Calculated properties

1. In0.5Ga0.5As0.75Sb0.25/In0.75Ga0.25As on InP(001): HSE06 with spin–orbit coupling CBM of In0.75Ga0.25As relative to In0.5Ga0.5As0.75Sb0.25 -0.228 eV, VBM of In0.5Ga0.5As0.75Sb0.25 relative to In0.75Ga0.25As 0.243 eV, calculated energy gap of In0.5Ga0.5As0.75Sb0.25 0.433 eV, calculated energy gap of In0.75Ga0.25As 0.448 eV
2. ZnS1−xSex (x = 0.8125)/MgS1−xTex (x = 0.0625) on GaAs(001): HSE06 with spin–orbit coupling CBM of MgS0.9375Te0.0625 relative to ZnS0.1875Se0.8125 0.475 eV, VBM of ZnS0.1875Se0.8125 relative to MgS0.9375Te0.0625 0.758 eV, calculated energy gap of ZnS0.1875Se0.8125 2.399 eV, calculated energy gap of MgS0.9375Te0.0625 3.631 eV